First-principles data

DFT-r2SCAN run on YRh2Al in Fm-3m finished: B_0 = 152 GPa
DFT-PBEsol run on orthorhombic ZrTiVO in Immm, No. 71 finished: computed bandgap = 0.00 eV